{"compound": "In₃Zr₄Sc₂C₃", "space_group": "No. 15", "method": "r²SCAN", "average Bader charge of Sc [e]": 1.60, "average Bader charge of Zr [e]": 1.62, "average Bader charge of In [e]": -0.99, "average Bader charge of C [e]": -2.23}
{"compound": "chalcopyrite CdSiSb₂", "system": "point defect Pm_Cd", "method": "r²SCAN+rVV10 with HSE06 band edges", "remark": "further charges may be stable", "zero-phonon line energy E_ZPL for capture of a hole by the defect with charge -1 [eV]": 0.76, "relaxation energy for hole capture in charge state -1 [eV]": 0.21, "average vibrational quantum for hole capture by a center of charge -1 [meV]": 18, "lower bound on the Huang–Rhys factor S for hole capture in charge state -1": 11.6, "classical barrier ΔE_b for non-radiative hole capture in the -1 charge state [eV]": 0.35, "luminescence band maximum for radiative capture of a hole by the defect with charge -1 [eV]": 0.54}
{"compound": "MoK₂Br₅Cl", "space_group": "No. 5", "method": "r²SCAN+U+rVV10", "electric field gradient V_zz at Mo [×10²¹ V/m²]": -13.2, "asymmetry parameter of the electric field gradient at Mo": 0.20, "unsigned quadrupole coupling constant (QCC) of Mo [MHz]": 7.02, "highest ν_NQR(Mo) [MHz]": 2.09, "electric field gradient V_zz at Cl [×10²¹ V/m²]": 10.2, "asymmetry parameter of the electric field gradient at Cl": 0.65}
{"compound": "Al₄Mg₂Ca₃", "space_group": "No. 12", "method": "r²SCAN", "ρλ product along the least favorable axis [×10⁻¹⁶ Ω m²]": 34.6}